strontianite (SrCO₃) (Pnma, No. 62), hole-type charge carriers; r2SCAN with spin–orbit coupling; largest ratio of power factor to scattering time at 300 K 18 ×10¹⁰ W/(m K² s); largest ratio of power factor to scattering time at 600 K 30 ×10¹⁰ W/(m K² s); largest ratio of power factor to scattering time at 900 K 36 ×10¹⁰ W/(m K² s)
trigonal Sr₅Nb₄O₁₅ (P3̄m1, No. 164), conduction electrons; r2SCAN with spin–orbit coupling; largest ratio of power factor to scattering time at 300 K 18 ×10¹⁰ W/(m K² s); largest ratio of power factor to scattering time at 600 K 38 ×10¹⁰ W/(m K² s); largest ratio of power factor to scattering time at 900 K 51 ×10¹⁰ W/(m K² s)